Simulation summary

1. orthorhombic Pb₃(B₃O₇)(NO₃) (Pnma, no. 62): r²SCAN0 unit-cell volume 912.6 Å³, number of formula units Z 4, volume per atom 13.42 Å³
2. tetragonal LaRuSi (P4/nmm, no. 129): r²SCAN+rVV10 cell volume 127.5 Å³, number of formula units Z 2
3. AlB2-type ZrB₂: revPBE unit cell volume 31.20 Å³, number of formula units Z 1, volume per atom 10.40 Å³
4. rhombohedral CdB₂ZrO₆ (R3̄, no. 148): PBE volume of the unit cell (hexagonal axes) 337.8 Å³, number of atoms in the cell 30